Calculated properties

* triclinic Cr4Al11 [P-1]: r²SCAN E_hull 78 meV per atom, energy of cohesion 3.69 eV/atom, electronic density of states at the Fermi level N(E_F) 0.33 per eV per atom, unrenormalized Sommerfeld coefficient γ_0 11.7 mJ/(mol K²), D_calc 3.77 g/cm³
* trigonal ordered Ba0.25Sr0.75Cu [P3m1]: r2SCAN+rVV10 E_hull 4 meV per atom, energy of cohesion 3.11 eV/atom, electronic density of states at the Fermi level N(E_F) 0.55 per eV per atom, unrenormalized Sommerfeld coefficient γ_0 2.60 mJ/(mol K²), D_calc 4.30 g/cm³
* monoclinic Na2PaHfTe4 [P2/m]: r2SCAN+rVV10 E_hull 62 meV per atom, energy of cohesion 4.24 eV/atom, electronic density of states at the Fermi level N(E_F) 0.43 per eV per atom, unrenormalized Sommerfeld coefficient γ_0 8.08 mJ/(mol K²), D_calc 6.87 g/cm³, energy of formation including the spin-orbit interaction -1.006 eV/atom
* orthorhombic La2Rh3Ga5 [Ibam]: r²SCAN E_hull 0.0 meV per atom, energy of cohesion 4.70 eV/atom, electronic density of states at the Fermi level N(E_F) 0.46 per eV per atom, unrenormalized Sommerfeld coefficient γ_0 10.8 mJ/(mol K²), D_calc 8.21 g/cm³
* Ba4IrIn [C2/c]: r²SCAN E_hull 42 meV per atom, energy of cohesion 3.25 eV/atom, electronic density of states at the Fermi level N(E_F) 0.48 per eV per atom, unrenormalized Sommerfeld coefficient γ_0 6.78 mJ/(mol K²), D_calc 5.97 g/cm³, energy of formation including the spin-orbit interaction -0.295 eV/atom
* cubic ScPtCuSn [F-43m]: r²SCAN E_hull 128 meV per atom, energy of cohesion 4.92 eV/atom, electronic density of states at the Fermi level N(E_F) 0.32 per eV per atom, unrenormalized Sommerfeld coefficient γ_0 3.04 mJ/(mol K²), D_calc 10.33 g/cm³, energy of formation including the spin-orbit interaction -0.687 eV/atom
* tetragonal Mn2Pt9Sn [P4/mmm]: r²SCAN E_hull 10 meV per atom, energy of cohesion 5.53 eV/atom, electronic density of states at the Fermi level N(E_F) 0.70 per eV per atom, unrenormalized Sommerfeld coefficient γ_0 19.7 mJ/(mol K²), D_calc 17.81 g/cm³, energy of formation including the spin-orbit interaction -0.436 eV/atom
* tetragonal Co2Zn2B [P4/mbm]: r²SCAN E_hull 105 meV per atom, energy of cohesion 3.77 eV/atom, electronic density of states at the Fermi level N(E_F) 0.11 per eV per atom, unrenormalized Sommerfeld coefficient γ_0 1.25 mJ/(mol K²), D_calc 7.82 g/cm³